DFT results

monoclinic Ag$_2$Al$_2$Te$_3$S [C2], substitutional Si on the Al site, at the chemical potential limit most favorable to the defect; r2SCAN+rVV10 with HSE06 band edges; E$_f$(q = +1, E$_F$ = E$_{VBM}$) -0.27 eV; E$_f$(q = 0, E$_F$ = E$_{VBM}$) 1.39 eV; E$_f$(q = -1, E$_F$ = E$_{VBM}$) 2.81 eV
CaLa2S2F4 [I4/mmm]; r²SCAN; Ca RMS displacement per axis at 0 K 0.048 Å; La RMS displacement per axis at 0 K 0.033 Å; S RMS displacement per axis at 0 K 0.050 Å; F RMS displacement per axis at 0 K 0.063 Å
monoclinic SrGeO$_3$(10-1)/trigonal CaMg$_2$As$_2$(0001) heterojunction; r2SCAN+rVV10 with HSE06 band edges; valence band offset ΔE$_v$ (positive if lower in CaMg$_2$As$_2$) -3.81 eV; conduction band offset ΔE$_c$ (positive if lower in CaMg$_2$As$_2$) -0.385 eV
Sc2MnCuPb4 [Amm2]; PBEsol; net spin moment 0.4 μ_B/atom